AlTe (space group Fm-3m) | PBEsol+D3(BJ) | cell volume V (8 atoms) 186.4 Å³ | volume per atom 23.30 Å³
tetragonal AgCuInGaTe<sub>4</sub> (space group I-4, no. 82) | r2SCAN | unit cell volume (Z = 2) 487.5 Å³
NiTi (space group P21/m) | MEAM (force field) (remark: doubtful: it relaxed to a cell whose proportions differ from the given one's by over 8%) | volume of the conventional unit cell (4 atoms) 56.00 Å³
tetragonal Cu<sub>4</sub>Cl<sub>3</sub>Br (space group P4/mmm, no. 123) | GFN1-xTB (tight binding) | unit-cell volume 132.8 Å³ | number of formula units Z 1 | volume per atom 16.60 Å³
monoclinic Pb<sub>4</sub>Hg<sub>2</sub>S<sub>3</sub>Se<sub>3</sub> (space group C2/m, no. 12) | HSE06 | unit cell volume 625.4 Å³ | number of formula units Z 2
CeB4 (space group P4/mbm) | r2SCAN+D4 | conventional cell volume (Z = 4) 208.0 Å³ | volume per atom 10.40 Å³
monoclinic Y<sub>10</sub>BC (space group C2/m, no. 12) | SevenNet-l3i5 (machine-learned potential) | cell volume V 670.7 Å³ | number of formula units Z 2
RuIr2CuAl4 (space group P4mm) | r2SCAN+D3(BJ) | unit cell volume 104.4 Å³ | number of formula units Z 1 | volume per atom 13.05 Å³